First-principles data

DFT (r2SCAN) run on Ce3Ni13B2 in P6/mmm finished: Ce 5d partial density of states at the Fermi level per eV per Ce atom = 0.51, Ce 4f partial density of states at the Fermi level per eV per Ce atom = 1.53, Ni 3d partial density of states at the Fermi level per eV per Ni atom = 0.57, B 2p partial density of states at the Fermi level per eV per B atom = 0.26
DFT-PBEsol run on WPtRh in P4/nmm finished: bulk modulus B = 291 GPa
r2SCAN+rVV10 run on Cs2CdO2 in C2/m finished: Cs 5p orbital occupancy per atom = 5.9, occupied Cs 5p band centre relative to the VBM = -7.92 eV, Cd 4d orbital occupancy per atom = 9.9, occupied Cd 4d band centre relative to the VBM = -7.27 eV, O 2p orbital occupancy per atom = 5.3, occupied O 2p band centre relative to the VBM = -1.12 eV
r2SCAN shifted to the HSE06 gap run on TlCuIF2 in P21/m finished: computed energy difference ΔE (absorption onset minus band gap) = 0.31 eV, threshold energy for direct absorption of 10 per micrometer = 2.09 eV, linear absorption coefficient (direct transitions, 589 nm) = 11 per μm, ideal solar cell efficiency for a 0.5 μm thick absorber with direct absorption only = 20.0 %
DFT (r2SCAN) run on FeAsP in Pmn21, 600 K finished: upper cut-off frequency enclosing 50% of the integrated spectral thermal conductivity κ(ω) = 133 cm⁻¹, upper cut-off frequency enclosing 90% of the integrated spectral thermal conductivity κ(ω) = 273 cm⁻¹
r2SCAN with HSE06 band edges run on crystalline NbYC2 on a-Al2O3, interfacial oxygen 4.5 nm⁻² (remark: a learned potential made the glass; doubtful) finished: Schottky barrier to the valence band = 4.752 eV
r2SCAN + spin-orbit coupling run on AuInSnSe3 in Cmcm, electron carriers (remark: The undoped crystal's own electrons and holes change the coefficient by 10 μV/K or more up to 10¹⁹ per cm³ at 600 K and up to 10¹⁹ at 900 K, and the second set's often at heavier doping and lower temperature too. Those values hang on the gap, and on giving electrons and holes the same relaxation time. r2SCAN usually makes a gap too narrow. HSE06 gives these bands a gap of 0.63 eV) finished: Seebeck coefficient at 600 K and a carrier concentration of 1e+18 cm⁻³ = -131 μV K⁻¹, Seebeck coefficient at 600 K and a carrier concentration of 1e+19 cm⁻³ = -350 μV K⁻¹, Seebeck coefficient at 600 K and a carrier concentration of 1e+20 cm⁻³ = -196 μV K⁻¹, Seebeck coefficient at 600 K and a carrier concentration of 1e+21 cm⁻³ = -65 μV K⁻¹
DFT (LDA) run on PdCo2NiGe4 in Pm finished: D(E) averaged from about 0.2 eV below to about 0.2 eV above E_F = 0.384 states/eV per atom
DFT (r2SCAN) run on Li5Au6Sn in Immm finished: minimum Li–Au interatomic distance = 2.64 angstrom, minimum Au–Sn interatomic distance = 2.86 angstrom
DFT-PBEsol run on Ca2AgBiSe4 in P2/m finished: cell volume per atom = 24.9 Å3/atom
DFT (r2SCAN) run on Sr2Ir2In3 in C2/m finished: CIELAB lightness L* = 73, a* (CIELAB colour) = 5, CIELAB b* = 0.00, C* = 5
hybrid DFT (HSE06) run on U3O8(OH)2 in P-1 finished: computed E_g^dir = 4.07 eV, computed E_g (with SOC) = 3.64 eV, computed direct gap E_g,dir with spin-orbit coupling included = 3.75 eV
DFT (r2SCAN) run on TiNi4Ga3 in P4/mmm finished: mean Bader effective charge Q_B of Ti = 1.42 e, mean Bader effective charge Q_B of Ni = -0.51 e, mean Bader effective charge Q_B of Ga = 0.21 e
DFT-PBEsol run on cesium lead bromide (CsPbBr3) in I4/mcm, biaxially strained by -0.8% in the (110) plane (remark: without LO-TO splitting) finished: top zone-centre optical mode = 159 cm⁻¹
r2SCAN + spin-orbit coupling run on Ba7In2Se6F8 in C2/m finished: r2SCAN+SOC band gap = 1.66 eV
DFT (r2SCAN) run on Mg2GeSiN4 in Pc, (032) surface (remark: may be polar) finished: surface energy σ = 2.19 J m-2
r2SCAN+rVV10 run on amorphous ITZO (Zn:In:Sn = 45:34:21) (remark: a learned potential made the glass) finished: vibrational specific heat (harmonic, T = 500 K) = 0.468 J/g·K, vibrational specific heat (harmonic, T = 600 K) = 0.481 J/g·K
r2SCAN+rVV10 run on Mg2CdSe3 in Cc, 300 K finished: median heat-carrier MFP = 120 nm, median group velocity of heat-carrying phonons = 2.0 km/s, thermal-conductivity-weighted median phonon lifetime = 54 ps
r2SCAN+D4 run on NaSrAlH6 in F-43m finished: cell volume per atom = 11.1 Å3/atom
DFT (r2SCAN) run on Gd2Ni2In in Cmmm finished: maximum local magnetic moment = 7.09 μB, μ_0M = 0.00 T, magnitude of the spin polarization at the Fermi level = 0.00 %, ferromagnetic stabilization energy relative to the lowest competing magnetic order = -6 meV per magnetic atom
r2SCAN + spin-orbit coupling run on NaZn2AlSe4 in I-42m finished: r2SCAN+SOC band gap = 2.11 eV
r2SCAN+rVV10 shifted to the HSE06 gap run on C7H8ClNO in P21/c finished: long-wavelength limit of the optical refractive index n_∞ = 1.76, ion-clamped dielectric constant = 3.09, index of refraction n for 589 nm light = 1.81, long-wavelength Δn = 0.290, Δn at 589 nm = 0.316, ν_d = 19
DFT (r2SCAN) run on MgCu2/Si (100) stack finished: specific interfacial energy = 0.88 J m-2
DFT (r2SCAN) run on Ba2ScInSnO3(001) surface in P4/nmm finished: surface energy σ = 0.70 J m-2